DFT results

crystal	space group	system	theory	remark	result
tetragonal CrFe2Ni	P4/mmm, No. 123	at 2.5 GPa	DFT-PBEsol	doubtful	net magnetic moment 0.44 μB per atom
PbScInTeSe6	C2	-	r2SCAN+rVV10	-	density 5.69 g/cm³; cohesive energy 3.63 eV/atom
Cu3Se2/Ge(110) interface	-	-	DFT (r2SCAN)	-	interface energy 0.57 J/m²
orthorhombic silicon diarsenide	Pbam, No. 55	-	r2SCAN+rVV10	-	vibrational free energy (50 K) 41 meV/atom; vibrational free energy (100 K) 38 meV/atom; vibrational free energy (200 K) 22 meV/atom; vibrational free energy (298 K) -4 meV/atom; vibrational free energy (600 K) -125 meV/atom; vibrational free energy (1000 K) -342 meV/atom
rhombohedral ScYO2	R-3m, No. 166	-	DFT (r2SCAN)	-	lowest optical phonon at the zone centre (negative if imaginary) 97.59 cm⁻¹
monoclinic Ni3Pd4	C2/m, No. 12	-	DFT (r2SCAN)	-	magnetisation 0.49 T; spin polarisation at Fermi level -73 %
La9Co2Sn3	P-3m1	neutral Co vacancy, 28-atom cell	HSEsol	-	density of states within about 0.4 eV of the Fermi level 0.771 states/eV per atom
hexagonal La2PdAl3	P63/mmc, No. 194	-	DFT (r2SCAN)	-	states at the Fermi level 0.57 per eV per atom
tetragonal RuCu3Al4	P4/mmm, No. 123	-	DFT (LDA)	-	density of states within about 0.2 eV of the Fermi level 0.362 states/eV per atom
ScSbSe3	R3m	-	r2SCAN+rVV10	-	exfoliation energy 23.2 meV/Å²; exfoliation energy 62 meV/atom; layer step in vacuum level 1.34 eV; layer thickness between outermost nuclei 6.53 Å
RhBi4	P4/nbm	-	r2SCAN+rVV10	-	colour CIELAB (L*) 81; colour CIELAB (a*) 1; colour CIELAB (b*) -1; colour CIELAB (C*) 2
Li2TlAlSe4	I-4	-	r2SCAN+rVV10	-	elastic constant (C11) 49.0 GPa; elastic constant (C12) 27.2 GPa; elastic constant (C13) 32.6 GPa; elastic constant (C33) 51.5 GPa; elastic constant (C44) 23.7 GPa; elastic constant (C66) 19.2 GPa
tetragonal Mg2CdZn2Te5	I-4m2, No. 119	-	hybrid DFT (HSE06)	-	electronic permittivity 6.21; refractive index 2.49; birefringence 0.028; reflectance below the gap 0.183; electronic polarisability 47.7 Å³ per formula unit
monoclinic Y3Co2Zn4	C2/m, No. 12	-	DFT (r2SCAN)	-	mean spins with what they induce (Co) 1.06 μB
tetragonal Y2Cu3Ga4Al	P-4m2, No. 115	-	DFT (r2SCAN)	-	elastic constant (C11) 178 GPa; elastic constant (C12) 38.9 GPa; elastic constant (C13) 81.1 GPa; elastic constant (C33) 154 GPa; elastic constant (C44) 60.1 GPa; elastic constant (C66) 50.1 GPa
Ga2SbSe	R-3m	-	PET-OMat-S (machine-learned potential)	-	bulk modulus 53 GPa
orthorhombic Zn4As2Se	Cmcm, No. 63	-	DFT (r2SCAN)	-	hole mass (along c) 0.087 m_e; hole mass (along b) 0.83 m_e; hole mass (along a) 1.2 m_e
C12H4F4I2N2	P-1	-	r2SCAN+rVV10	-	energy above hull 383 meV/atom; cohesive energy 5.10 eV/atom; density 2.57 g/cm³; formation energy with spin-orbit coupling -0.190 eV/atom
KIrAs	P4/nmm	-	rev-vdW-DF2	-	formation energy -0.36 eV per atom
hexagonal Nd3WO6(BO3)	P63, No. 173	-	DFT (r2SCAN)	-	rms displacement at 298 K (O, c) 0.087 Å; rms displacement at 298 K (O, perpendicular to c) 0.088 Å
orthorhombic Ac2MgMnS5	Cmc21, No. 36	-	hybrid DFT (HSE06)	-	calculated band gap 2.19 eV
cubic PdHg4	Im-3m, No. 229	-	DFT (r2SCAN)	-	unscreened plasma energy of free electrons 4.11 eV; lowest plasmon 8.65 eV; plasmonic quality −ε1/ε2 at 633 nm 1.1; sunlight absorbed by an opaque piece 34 %; daylight through a 10 nm film 38 %; mean interband ε2 from 800 to 2500 nm 47
tetragonal Sc3Ni2Zn	P4/mmm, No. 123	-	DFT (r2SCAN)	-	interband ε2 (0.5 eV) 61; interband ε2 (0.75 eV) 30; interband ε2 (1 eV) 18; interband ε2 (1.25 eV) 13; interband ε2 (1.5 eV) 9.1; interband ε2 (2 eV) 6.6
monoclinic C16H14Cu2I2N4S2	P21/c, No. 14	-	r2SCAN+rVV10 shifted to the HSE06 gap	-	refractive index at 589 nm (at 37° from a) 1.97; refractive index at 589 nm (along b) 2.10; refractive index at 589 nm (at 33° from c) 2.17
orthorhombic Y5Ga2Sn2	Cmce, No. 64	-	DFT (r2SCAN)	-	interband ε2 (3 eV) 9.2; interband ε2 (5 eV) 9.1
triclinic Tl2UTe2O8	P-1, No. 2	-	DFT (r2SCAN)	-	elastic constant (C45) 4.2 GPa; elastic constant (C46) 1.1 GPa; elastic constant (C56) 2.0 GPa
rhombohedral KInCr2O8	R-3, No. 148	-	DFT (r2SCAN)	-	hole mass (in the ab plane) 7.2 m_e; hole mass (along c) 7.7 m_e
fluoborite (Mg3(BO3)F3)	-	CB electrons	HSE06 + SOC	-	Seebeck coefficient at 900 K (doping 1e+18 per cm³) -550 μV/K; Seebeck coefficient at 900 K (doping 1e+19 per cm³) -353 μV/K; Seebeck coefficient at 900 K (doping 1e+20 per cm³) -168 μV/K
Ti3Au2Al3	Pmmm	-	DFT (r2SCAN)	-	mean Bader charge (Ti) 1.09 e; mean Bader charge (Au) -2.42 e; mean Bader charge (Al) 0.52 e
orthorhombic InGaAlSb3	Imm2, No. 44	-	HSE06 + SOC	-	undoped Seebeck coefficient with scattering by density of states (600 K) -602 μV/K; undoped Seebeck coefficient with scattering by density of states (900 K) -397 μV/K
elpasolite Cs2KGaF6	-	-	hybrid DFT (HSE06)	-	calculated band gap 8.86 eV
rhombohedral Sr2Ca2Zn3	R-3m, No. 166	-	DFT (r2SCAN)	-	absorption of a small sphere in water (400 to 700 nm) 43 μm²/μm³; absorption of a small sphere in water (700 to 1350 nm) 6.0 μm²/μm³